DFT results

triclinic KNa7Ba4Mg4P8O32 (P1) / r2SCAN / unit-cell volume 695.0 Å³ / number of formula units Z 1
orthorhombic VOF (vanadium(III) oxyfluoride) (Ama2) / r2SCAN+rVV10 / unit cell volume 259.0 Å³ / number of atoms in the cell 24